Computed values

crystal, symmetry, theory, mean Bader basin volume V_Bader of Hf [Å³], mean Bader basin volume V_Bader of Ti [Å³], mean Bader basin volume V_Bader of W [Å³]
HfTiW14, Cmmm, r²SCAN, 12.7, 9.6, 16.8